At the r²SCAN level, the (100) face of calcium rhodium oxide (Ca₂Rh₃O₈) (space group C2/m) (terminated by Ca over 4 O, from the bulk band edges) shows a surface electron affinity (EA) of 3.92 eV. At the HSE level, the (100) face of rubidium chromium fluoride (Rb₂CrF₅) (space group Pnma) (terminated by Rb (out of RbCr) over 2 F, F, Cr (out of RbCr), Rb₂F₄ and RbCr, from the bulk band edges) shows a surface electron affinity (EA) of 1.21 eV. At the HSE level, the (001) surface of Ba2Cd(HPO4)2(H2PO4)2 (space group P21/c) (ending in O over O, Ba (out of BaO) and O, from the bulk band edges) shows a surface electron affinity (EA) of 0.92 eV. At the r2SCAN+rVV10 level, the (010) face of strontium hafnium sulfide (Sr₂HfS₄) (space group Pbam) (terminated by Sr over S, from the bulk band edges) shows a surface electron affinity (EA) of 3.31 eV. According to r²SCAN, the (110) face of silver thioarsenate (space group Pmn2₁) (terminated by Ag over S, from the bulk band edges) has a surface electron affinity (EA) of 4.80 eV. According to rVV10, a sheet of ilmenite-type SnTiO3 (space group R-3) (1 layer) has a surface electron affinity (EA) of 3.22 eV. At the r²SCAN level, the (100) face of SrCu(OH)₄·H₂O (space group P2/c) (terminated by H over O and H, from the bulk band edges) shows a surface electron affinity (EA) of 2.14 eV. At the r²SCAN level, the (100) face of erlichmanite (osmium disulfide) (terminated by S over Os, from the bulk band edges) shows a surface electron affinity (EA) of 5.04 eV. At the HSE level, the (010) face of orthorhombic calcium metatantalate (terminated by a half layer of CaO₂ over O, from the bulk band edges) shows a surface electron affinity (EA) of 2.79 eV. According to GGA-PBEsol, a freestanding sheet of Ce1 H2 O6 P2 has an electron affinity (EA) of 5.17 eV. According to r2SCAN+rVV10, the (110) face of chalcopyrite GaSb₀.₅As₀.₅ (terminated by Ga over SbAs, from the bulk band edges) has a surface electron affinity (EA) of 4.16 eV. According to HSE, the (100) surface of BaCaCdPAs (space group Cmc21) (6.5 Å film) has a surface electron affinity (EA) of 2.93 eV. According to HSE, the (0001) face of magnesium antimonide (space group P3̄m1) (terminated by Mg over Sb, from the bulk band edges) has a surface electron affinity (EA) of 2.94 eV. When Mg3Sb2 (P-3m1) is measured, the surface electron affinity is 3 eV. At the HSE level, the (011̄5) face of rhombohedral chromium tribromide (terminated by Br over Br, from the bulk band edges) shows a surface electron affinity (EA) of 4.58 eV. At the HSE level, the (112) face of calcium copper fluoride (CaCu₂F₈) (space group I422) (terminated by F over 2 F, from the bulk band edges) shows a surface electron affinity (EA) of 7.21 eV. At the r2SCAN+rVV10 level, the (111̄) face of Cu1 La1 Se1 Te1 (space group P2₁/c) (terminated by Te over Cu, from the bulk band edges) shows a surface electron affinity (EA) of 4.14 eV.